formula, symmetry, functional, remark, result
HfTiS6, Pm, r2SCAN + SOC, "The undoped crystal's own electrons and holes change the coefficient by 10 μV/K or more up to 10¹⁹ per cm³ at 900 K, and the second set's often at heavier doping and lower temperature too. Those values hang on the gap, and on giving electrons and holes the same relaxation time. r2SCAN usually makes a gap too narrow. HSE06 gives these bands a gap of 1.46 eV", intrinsic carrier density at 600 K 4.7e+16 cm⁻³; intrinsic carrier density at 900 K 1.5e+18 cm⁻³
AlGaAg2O4, I-4, r2SCAN + SOC, "The undoped crystal's own electrons and holes change the coefficient by 10 μV/K or more up to 10¹⁸ per cm³ at 600 K and up to 10¹⁹ at 900 K, and the second set's often at heavier doping and lower temperature too. Those values, of which some even have their sign reversed, hang on the gap, and on giving electrons and holes the same relaxation time. r2SCAN usually makes a gap too narrow. HSE06 gives these bands a gap of 1.95 eV", intrinsic carrier density at 600 K 7.7e+16 cm⁻³; intrinsic carrier density at 900 K 1.9e+18 cm⁻³
Ca3Mg2Cu2As4, P-3m1, r2SCAN + SOC, "The undoped crystal's own electrons and holes change the coefficient by 10 μV/K or more up to 10¹⁸ per cm³ at 600 K and up to 10¹⁹ at 900 K, and the second set's often at heavier doping and lower temperature too. Those values hang on the gap, and on giving electrons and holes the same relaxation time. r2SCAN usually makes a gap too narrow. HSE06 gives these bands a gap of 0.87 eV", intrinsic carrier density at 300 K 7e+14 cm⁻³; intrinsic carrier density at 600 K 3.8e+17 cm⁻³; intrinsic carrier density at 900 K 4.1e+18 cm⁻³
beta-moly disilicide, -, r2SCAN + SOC, "The undoped crystal's own electrons and holes change the coefficient by 10 μV/K or more up to 10¹⁹ per cm³ at 300 K, up to 10²⁰ at 600 K and up to 10²⁰ at 900 K, and the second set's often at heavier doping and lower temperature too. Those values hang on the gap, and on giving electrons and holes the same relaxation time. HSE06 gives these bands a gap of 0.54 eV", intrinsic carrier density at 300 K 1.2e+18 cm⁻³; intrinsic carrier density at 600 K 1.5e+19 cm⁻³; intrinsic carrier density at 900 K 5.2e+19 cm⁻³